Within HSE03, Cl2F2RbSc (P4/mmm) is found to have a unit-cell volume of 141.4 Å³ and a number of atoms in the cell of 6.

Al4Cu3Mn (P4/mmm) was studied in DFT-PBEsol, where its unit-cell volume equals 101.6 Å³ and its number of formula units Z equals 1.

Within HSE12s, Hf4MoTi (Amm2) is found to have a unit-cell volume of 247.6 Å³, a number of formula units Z of 2 and a volume per atom of 20.63 Å³.

Within MS0, BeCdGe2P4 (I-4) is found to have a unit-cell volume of 316.3 Å³, a number of atoms in the cell of 16 and a volume per atom of 19.77 Å³.

Li4CrRhO6 (P1) was studied in r2SCAN+U, where its unit-cell volume equals 104.2 Å³ and its number of atoms in the cell equals 12.

Within PET-OMat-S (machine-learned potential), Zr3TaNb8 (R3m) is found to have a unit-cell volume (hexagonal axes) of 719.4 Å³ and a number of atoms in the cell of 36.

LuS3Sc2 (P-3m1) was studied in DFT (LDA), where its unit-cell volume equals 103.3 Å³ and its number of formula units Z equals 1.

Within hybrid DFT (HSE06), CeHfO6Sb (P-31c) is found to have a unit-cell volume (18 atoms) of 255.1 Å³.

Within r2SCAN+D3(BJ), MoSe2Te2W (P3m1) is found to have a unit-cell volume of 137.3 Å³, a number of atoms in the cell of 6 and a volume per atom of 22.89 Å³.

Within DFT (r2SCAN), As3N5 (Imm2) is found to have a unit-cell volume of 181.8 Å³, a number of atoms in the cell of 16 and a volume per atom of 11.36 Å³.

BeCsF4Na (P63) was studied in DFT (r2SCAN), where its unit-cell volume (14 atoms) equals 249.1 Å³.

wurtzite CdTe (P63mc) was studied in DFT-PBEsol, where its unit-cell volume equals 136.9 Å³ and its number of formula units Z equals 2.

Within DFT (r2SCAN), CsClF6 (R-3m) is found to have a unit-cell volume (hexagonal axes) of 421.2 Å³, a number of atoms in the cell of 24 and a volume per atom of 17.55 Å³.

Within r2SCAN+D4, Ge3Te4 (R-3m) is found to have a unit-cell volume (hexagonal axes, Z = 3) of 574.6 Å³.

HfSi4TiV2 (R3m) was studied in MACE-MPA-0 (machine-learned potential), where its unit-cell volume (hexagonal axes) equals 361.4 Å³, its number of atoms in the cell equals 24 and its volume per atom equals 15.06 Å³.

PS2 (C2/m) was studied in rVV10, where its unit-cell volume equals 504.6 Å³ and its number of formula units Z equals 8.

Within rVV10, rock-salt InSe is found to have a unit-cell volume (Z = 4) of 211.3 Å³.

beryl (Al2Be3O18Si6) was studied in r2SCAN+D3, where its unit-cell volume (Z = 2) equals 674.0 Å³.

SnGeC4 (Cm) was studied in DFT (r2SCAN), where its unit-cell volume equals 144.3 Å³, its number of formula units Z equals 2 and its volume per atom equals 12.03 Å³.

Within rSCAN, simple cubic Bi is found to have a unit-cell volume (1 atom) of 34.70 Å³.

Within DFT (r2SCAN), Al2NP (Pmn21) is found to have a unit-cell volume (8 atoms) of 116.9 Å³.

O3Sr2Zn (Immm) was studied in DFT-PBEsol, where its unit-cell volume equals 175.8 Å³, its number of formula units Z equals 2 and its volume per atom equals 14.65 Å³.

S5Ta2 (Pbam) was studied in DFT-PBEsol, where its unit-cell volume equals 357.5 Å³ and its number of atoms in the cell equals 14.

BiLa4NSb (Cmcm) was studied in r2SCAN+rVV10, where its unit-cell volume (28 atoms) equals 832.4 Å³.

CaYSe2 (R-3m) was studied in SevenNet-l3i5 (machine-learned potential), where its unit-cell volume (hexagonal axes) equals 301.1 Å³ and its number of formula units Z equals 3.

GeTi5 (Cmmm) was studied in r2SCAN+D3(BJ)-ATM+SOC, where its unit-cell volume equals 194.6 Å³, its number of formula units Z equals 2 and its volume per atom equals 16.22 Å³.

Al2As3Ga2Sb (Cmm2) was studied in MN15, where its unit-cell volume equals 384.3 Å³ and its number of formula units Z equals 2.

PbPtSe (Pca21) was studied in r2SCAN+rVV10, where its unit-cell volume equals 262.1 Å³ and its number of formula units Z equals 4.

Within DFT-PBEsol, Ag5Au3 (I-4m2) is found to have a unit-cell volume (16 atoms) of 268.0 Å³ and a volume per atom of 16.75 Å³.

Within DFT-PBEsol, Al3La2Ni4Zn (P-4m2) is found to have a unit-cell volume (10 atoms) of 171.4 Å³.

Ta3VC4 (R-3m) was studied in DFT (r2SCAN), where its unit-cell volume (hexagonal axes) equals 255.4 Å³, its number of atoms in the cell equals 24 and its volume per atom equals 10.64 Å³.

CSr6 (C2/m) was studied in DFT (r2SCAN), where its unit-cell volume equals 1956 Å³ and its number of atoms in the cell equals 42.